With SCAN+rVV10, we obtain for Rb3ClBr2 (space group P-3m1) a unit cell volume (6 atoms) of 229.7 Å³.
With PBE+D3(BJ), we obtain for BiNbSi2 (space group P6_3mc) a unit-cell volume (Z = 2) of 205.0 Å³.
Calculations on Tl2WCl6 (space group I4/mmm) with r²SCAN yield a unit cell volume of 488.7 Å³ and a number of atoms in the cell of 18.
Calculations on orthorhombic SrCuO2 with HISS yield a conventional cell volume (16 atoms) of 219.5 Å³.
Calculations on gallium monophosphide with revPBE yield a volume of the unit cell of 173.4 Å³, a number of atoms in the cell of 8 and a volume per atom of 21.67 Å³.
Calculations on triclinic bismuth orthoniobate with r²SCAN yield a volume of the unit cell (24 atoms) of 330.0 Å³.
With r²SCAN, we obtain for Ti4MoSiSb2 (space group I4/mcm) a cell volume of 546.9 Å³ and a number of formula units Z of 4.
Calculations on UGa (space group P-6m2) with r²SCAN (remark: doubtful) yield a unit cell volume of 38.93 Å³ and a number of atoms in the cell of 2.
With GGA-PBE, we obtain for dicesium molybdate (space group P-3m1) a unit cell volume of 355.0 Å³ and a number of atoms in the cell of 14.
With BLYP, we obtain for GaAl3N4 (space group P-4m2) a unit cell volume of 90.30 Å³ and a number of atoms in the cell of 8.
With PET-OMat-S (machine-learned potential), we obtain for CuMn2GeO6 (space group R3) a cell volume V (hexagonal axes, Z = 3) of 314.4 Å³.
Calculations on MgSiCo2 (space group Fm-3m) with GGA-PBEsol yield a unit cell volume of 179.3 Å³, a number of formula units Z of 4 and a volume per atom of 11.20 Å³.